First-principles data

Formula & Space group & Functional & Result \\
\hline
Cu$_{2}$CdSiSe$_{4}$ & I$\bar{4}$2m & r2SCAN & Fröhlich polaron constant α of conduction electrons 0.230; stabilisation energy of the electron polaron 5.6 meV; effective mass of the electron polaron 0.11 m0; hole–LO-phonon Fröhlich coupling α$_{h}$ 0.566; h⁺ polaron binding energy 14 meV; average ħω_LO 24 meV \\
CaPO$_{3}$ & P2$_{1}$/c & r2SCAN & Fröhlich polaron constant α of conduction electrons 3.59; stabilisation energy of the electron polaron 227 meV; effective mass of the electron polaron 2.5 m0; hole–LO-phonon Fröhlich coupling α$_{h}$ 5.57; average ħω_LO 60 meV \\
calcium magnesium oxide CaMg$_{3}$O$_{4}$ & Cmmm & r2SCAN & Fröhlich polaron constant α of conduction electrons 1.86; stabilisation energy of the electron polaron 150 meV; effective mass of the electron polaron 0.52 m0; hole–LO-phonon Fröhlich coupling α$_{h}$ 4.14; h⁺ polaron binding energy 347 meV; average ħω_LO 79 meV \\
bismuth titanium oxide Bi$_{2}$TiO$_{5}$ & Cmc2$_{1}$ & r2SCAN & Fröhlich polaron constant α of conduction electrons 2.17; stabilisation energy of the electron polaron 114 meV; effective mass of the electron polaron 0.87 m0; hole–LO-phonon Fröhlich coupling α$_{h}$ 4.03; h⁺ polaron binding energy 215 meV; average ħω_LO 51 meV \\
lanthanum titanium oxide La$_{2}$Ti$_{4}$O$_{11}$ & C2/c & r2SCAN & Fröhlich polaron constant α of conduction electrons 6.85; average ħω_LO 73 meV \\
scheelite-type AgIO$_{4}$ & - & r2SCAN & Fröhlich polaron constant α of conduction electrons 1.41; stabilisation energy of the electron polaron 40 meV; effective mass of the electron polaron 0.47 m0; hole–LO-phonon Fröhlich coupling α$_{h}$ 3.93; h⁺ polaron binding energy 118 meV; hole-polaron mass m$_{pol}$ 8.9 m0 \\
CaGa$_{2}$As$_{2}$O$_{7}$ & R32 & r2SCAN & Fröhlich polaron constant α of conduction electrons 5.36; stabilisation energy of the electron polaron 276 meV; average ħω_LO 47 meV \\
barium mercury sulfide BaHgS$_{2}$ & Pmc2$_{1}$ & r2SCAN+rVV10 and r2SCAN & Fröhlich polaron constant α of conduction electrons 1.47; stabilisation energy of the electron polaron 36 meV; effective mass of the electron polaron 0.50 m0; hole–LO-phonon Fröhlich coupling α$_{h}$ 2.86; h⁺ polaron binding energy 71 meV; hole-polaron mass m$_{pol}$ 2.4 m0 \\